Task: estimate the HSE12 result for BaSrCrTaO6 [F-43m] (remark: not the ground state).
Answer: largest spin moment on one atom 2.598 μB

Q: What does r2SCAN give for a 2D form of AmOI?
A: The largest spin moment on one atom is 5.442 μB.

Task: estimate the TM result for Cu2NiSnO4 [P2/m, No. 10].
Answer: largest spin moment on one atom 1.597 μB

Q: What does PBEsol+U give for the (100) surface of AmOCl [P4/nmm] (9.9 Å film)?
A: The largest spin moment on one atom is 5.353 μB.

Q: What does PBE+U give for Tl3V2CrO6 [C2/m, No. 12]?
A: The largest spin moment on one atom is 2.980 μB.

Task: estimate the OFR2 result for RbTiBr3 [P6_3/mmc, No. 194] ((11-20) biaxial strain, ε = -1.6%) (remark: doubtful: the k-mesh, or the interpolation on it, may be too coarse).
Answer: largest spin moment on one atom 1.071 μB

Task: estimate the r2SCAN result for PbMn2Cl6 [P-31m, No. 162] (uniaxial ε_[0001] = +2%, ε⊥ = 0).
Answer: largest spin moment on one atom 4.531 μB, energy relative to the unstrained cell 1.202 meV/atom and uniaxial stress, positive in tension 0.829 GPa

Q: What does HSE06 give for Na2NiSnO4 [P2/m, No. 10] (120° spin spiral)?
A: The largest spin moment on one atom is 1.704 μB and the energy relative to the parallel start is -2.108 meV per Ni atom.

Task: estimate the r2SCAN+rVV10 result for TlCrO2Cl2 [Pmm2, No. 25] (AFM, alternating (100) planes).
Answer: largest spin moment on one atom 2.599 μB and energy relative to the ferromagnetic start 4.88 meV per Cr atom